Bi3SbS6 [P21/m]
functional: HSE06
calculated smallest valence-to-conduction band separation at the same k-point: 2.12 eV
calculated Eg (with SOC): 1.61 eV
calculated density: 6.01 g cm⁻³
decomposition energy ΔEd (compound minus competing phases): 3 meV per atom

Cr2Te3 [R-3]
functional: r²SCAN+rVV10
N(EF) including spin-orbit coupling: 0.22 per eV per atom